We ran PBEsol on Sc2Zr2Si3GeAs4 (Fmm2) and found that its density of states within about 0.4 eV of the Fermi energy is 0.517 states/eV per atom, its Hill shear modulus is 48.64 GPa, its modulus of elasticity (Hill average) is 127.0 GPa, its highest phonon frequency at q = 0 for the cell used in the calculation is 315.5 cm^-1, its ν_VRH is 0.305 and its vL (polycrystal) is 5.547 km/s.
When Zn2V3O8 (P6_3mc, No. 186) is calculated with r2SCAN+U, the B/G is 2.82, the P-wave velocity VP is 6.95 km/s, the transverse sound velocity is 3.41 km/s, the Debye sound velocity vD is 3.83 km/s, the θD is 520 K and the κL,min is 1.6 W m-1 K-1.
When K3BiNp2Se6 (C2/m, No. 12) is calculated with r2SCAN+rVV10, the ΔE_hull is 0.0 meV atom⁻¹, the cohesive energy per atom is 4.13 eV atom⁻¹, the crystallographic density Dx is 5.83 g/cm^3 and the E_form (SOC) is -1.422 eV atom⁻¹.
We ran rev-vdW-DF2 on In2ZrCl6 (P-31m, No. 162) (at 4.5 GPa) and found that its V/N is 25.8 A^3/atom.
We ran r²SCAN on a neutral Li_i center in Sr2AsCl (R-3m, No. 166) (28-atom cell) and found that its greatest distance moved by any host atom is 0.275 Å.
We ran RS-DDH on SrCaN12 (F222) and found that its theoretical Eg is 6.37 eV.
When NaClO3 (P213) is calculated with r²SCAN (remark: signs depend on the cell's orientation), the electronic contribution to the Pockels coefficient r41 is 0.23 pm/V.
When a two-dimensional (2D) nanosheet of ordered MoS1.5Se0.5 (Pmc2_1, No. 26) (3 layers) is calculated with HSE06+D3, the theoretical direct band gap is 1.453 eV.